[r²SCAN+rVV10] C16H11N5O7 (space group P-1): computed minimum direct band gap = 2.20 eV
[r²SCAN+rVV10] BiBr6MgTl (space group P-31c): avg. Bader vol. (Tl) = 32.8 Å³, avg. Bader vol. (Bi) = 22.1 Å³, avg. Bader vol. (Mg) = 6.0 Å³, avg. Bader vol. (Br) = 40.3 Å³